Computed values

compound	space group	theory	result
SrCeN<sub>2</sub>	No. 166	DFT (r2SCAN)	magnetic moment 0.00 μB per formula unit
C<sub>18</sub>S<sub>2</sub>F<sub>10</sub>	No. 2	r2SCAN+D4	net magnetic moment 0.00 μB/formula unit
lutetium carbodiimide (Lu<sub>2</sub>(CN<sub>2</sub>)<sub>3</sub>)	No. 191	DFT (r2SCAN)	total spin moment 0.00 μB per formula unit
titanium(IV) carbonate (Ti(CO<sub>3</sub>)<sub>2</sub>)	No. 14	DFT (r2SCAN)	net moment per formula unit 0.00 μB